DFT results

Calculations on tetragonal MgVPd$_{2}$ in P4/mmm, #123 with r2SCAN yield an ε$_{2}$^inter(3 eV) of 12 and an ε$_{2}$^inter(5 eV) of 7.2.
Calculations on rhombohedral La$_{6}$RuPdPt$_{2}$ in R3, #146 with r2SCAN yield an ε$_{2}$^inter(0.5 eV) of 58, an ε$_{2}$^inter(0.75 eV) of 42, an ε$_{2}$^inter(1 eV) of 35, an ε$_{2}$^inter(1.25 eV) of 28, an ε$_{2}$^inter(1.5 eV) of 23 and an ε$_{2}$^inter(2 eV) of 16.
Calculations on tetragonal Zr$_{4}$IrCu in I422, #97 with r2SCAN yield an ε$_{2}$^inter(3 eV) of 15 and an ε$_{2}$^inter(5 eV) of 9.6.
With r²SCAN+rVV10, we obtain for orthorhombic Fr$_{3}$TlAs in Cmcm, #63 an ε$_{2}$^inter(0.5 eV) of 4.3, an ε$_{2}$^inter(0.75 eV) of 5.2, an ε$_{2}$^inter(1 eV) of 5.2, an ε$_{2}$^inter(1.25 eV) of 5.9, an ε$_{2}$^inter(1.5 eV) of 6.5 and an ε$_{2}$^inter(2 eV) of 6.1.
With r2SCAN, we obtain for tetragonal LaZnGeF in P4/nmm, #129 an ε$_{2}$^inter(3 eV) of 16 and an ε$_{2}$^inter(5 eV) of 7.9.
With r2SCAN, we obtain for TiPdCuZn in F-43m an ε$_{2}$^inter(3 eV) of 15 and an ε$_{2}$^inter(5 eV) of 7.5.
Calculations on V3WMn2 in P4/mmm with r2SCAN yield an ε$_{2}$^inter(0.5 eV) of 69, an ε$_{2}$^inter(0.75 eV) of 37, an ε$_{2}$^inter(1 eV) of 40, an ε$_{2}$^inter(1.25 eV) of 39, an ε$_{2}$^inter(1.5 eV) of 37 and an ε$_{2}$^inter(2 eV) of 28.
Calculations on rhombohedral Cu$_{6}$Zn$_{8}$Al in R$\bar{3}$, #148 with r2SCAN yield an ε$_{2}$^inter(0.5 eV) of 57, an ε$_{2}$^inter(0.75 eV) of 23, an ε$_{2}$^inter(1 eV) of 9.2, an ε$_{2}$^inter(1.25 eV) of 6.8, an ε$_{2}$^inter(1.5 eV) of 19 and an ε$_{2}$^inter(2 eV) of 14.
Calculations on hexagonal LaPd$_{2}$Pt$_{3}$ in P6/mmm, #191 with r2SCAN yield an ε$_{2}$^inter(3 eV) of 13 and an ε$_{2}$^inter(5 eV) of 8.0.
With r2SCAN, we obtain for BaPt2Sn2 in C2/m an ε$_{2}$^inter(3 eV) of 8.0 and an ε$_{2}$^inter(5 eV) of 6.2.
Calculations on CoZn3 in P63/mmc with r2SCAN yield an ε$_{2}$^inter(3 eV) of 18 and an ε$_{2}$^inter(5 eV) of 9.0.
With r2SCAN, we obtain for tetragonal Ca$_{2}$Rh$_{4}$Sn$_{3}$Ge in P$\bar{4}$m2, #115 an ε$_{2}$^inter(3 eV) of 7.3 and an ε$_{2}$^inter(5 eV) of 5.7.
Calculations on monoclinic La$_{8}$CuAu$_{2}$ in C2/m, #12 with r2SCAN yield an ε$_{2}$^inter(0.5 eV) of 105, an ε$_{2}$^inter(0.75 eV) of 64, an ε$_{2}$^inter(1 eV) of 47, an ε$_{2}$^inter(1.25 eV) of 40, an ε$_{2}$^inter(1.5 eV) of 32 and an ε$_{2}$^inter(2 eV) of 22.
Calculations on SrYPt2 in P4/mmm with r2SCAN yield an ε$_{2}$^inter(0.5 eV) of 19, an ε$_{2}$^inter(0.75 eV) of 10, an ε$_{2}$^inter(1 eV) of 7.4, an ε$_{2}$^inter(1.25 eV) of 13, an ε$_{2}$^inter(1.5 eV) of 19 and an ε$_{2}$^inter(2 eV) of 15.
With r2SCAN, we obtain for tetragonal NbRh$_{2}$Ir in P4/mmm, #123 an ε$_{2}$^inter(0.5 eV) of 14, an ε$_{2}$^inter(0.75 eV) of 31, an ε$_{2}$^inter(1 eV) of 40, an ε$_{2}$^inter(1.25 eV) of 40, an ε$_{2}$^inter(1.5 eV) of 35 and an ε$_{2}$^inter(2 eV) of 45.
With r2SCAN, we obtain for hexagonal Sr$_{2}$Ga$_{3}$Si in P$\bar{6}$m2, #187 an ε$_{2}$^inter(3 eV) of 17 and an ε$_{2}$^inter(5 eV) of 6.1.